Simulation summary

At the r2SCAN + spin-orbit coupling level, holes in Mg2HgCdS4 in I-42m shows a highest power factor over relaxation time (300 K) of 15 ×10¹⁰ W/(m K² s), a highest power factor over relaxation time (600 K) of 45 ×10¹⁰ W/(m K² s) and a highest power factor over relaxation time (900 K) of 66 ×10¹⁰ W/(m K² s).

At the r2SCAN + spin-orbit coupling level, electrons in LiReO2F4 in P-421m (remark: The electrons are so heavy that they may hop rather than move in bands, which the calculation assumes) shows a highest power factor over relaxation time (300 K) of 8.0 ×10¹⁰ W/(m K² s), a highest power factor over relaxation time (600 K) of 9.1 ×10¹⁰ W/(m K² s) and a highest power factor over relaxation time (900 K) of 8.8 ×10¹⁰ W/(m K² s).

According to r2SCAN + spin-orbit coupling, holes in Bi2WO6 in C2/m has a highest power factor over relaxation time (300 K) of 10 ×10¹⁰ W/(m K² s), a highest power factor over relaxation time (600 K) of 18 ×10¹⁰ W/(m K² s) and a highest power factor over relaxation time (900 K) of 25 ×10¹⁰ W/(m K² s).

According to r2SCAN + spin-orbit coupling, n-type conduction in ZnGeP2O8 in C2/m has a highest power factor over relaxation time (300 K) of 2.8 ×10¹⁰ W/(m K² s), a highest power factor over relaxation time (600 K) of 7.7 ×10¹⁰ W/(m K² s) and a highest power factor over relaxation time (900 K) of 14 ×10¹⁰ W/(m K² s).

According to r2SCAN + spin-orbit coupling, n-type conduction in TaAgCa2O6 in P21/m (remark: The undoped crystal's own electrons and holes change the coefficient by 10 μV/K or more up to 10¹⁸ per cm³ at 600 K and up to 10¹⁹ at 900 K, and the second set's often at heavier doping and lower temperature too. Those values hang on the gap, and on giving electrons and holes the same relaxation time. r2SCAN usually makes a gap too narrow. HSE06 gives these bands a gap of 1.67 eV) has a highest power factor over relaxation time (300 K) of 6.9 ×10¹⁰ W/(m K² s), a highest power factor over relaxation time (600 K) of 20 ×10¹⁰ W/(m K² s) and a highest power factor over relaxation time (900 K) of 30 ×10¹⁰ W/(m K² s).

At the HSE06 + spin-orbit coupling level, n-type conduction in NbTaLi2O6 in P4mm shows a highest power factor over relaxation time (300 K) of 13 ×10¹⁰ W/(m K² s), a highest power factor over relaxation time (600 K) of 27 ×10¹⁰ W/(m K² s) and a highest power factor over relaxation time (900 K) of 41 ×10¹⁰ W/(m K² s).

According to r2SCAN + spin-orbit coupling, electrons in zinc-blende AlAs in F-43m has a highest power factor over relaxation time (with a coefficient of at least 100 microvolt per K, 900 K) of 46 ×10¹⁰ W/(m K² s).

According to r2SCAN + spin-orbit coupling, electrons in TeSe2 in R-3m (remark: The undoped crystal's own electrons and holes change the coefficient by 10 μV/K or more up to 10¹⁸ per cm³ at 300 K, up to 10¹⁹ at 600 K and up to 10²⁰ at 900 K, and the second set's often at heavier doping and lower temperature too. Those values hang on the gap, and on giving electrons and holes the same relaxation time. r2SCAN usually makes a gap too narrow. HSE06 gives these bands a gap of 0.32 eV) has a highest power factor over relaxation time (with a coefficient of at least 100 microvolt per K, 300 K) of 2.0 ×10¹⁰ W/(m K² s), a highest power factor over relaxation time (with a coefficient of at least 100 microvolt per K, 600 K) of 6.3 ×10¹⁰ W/(m K² s) and a highest power factor over relaxation time (with a coefficient of at least 100 microvolt per K, 900 K) of 23 ×10¹⁰ W/(m K² s).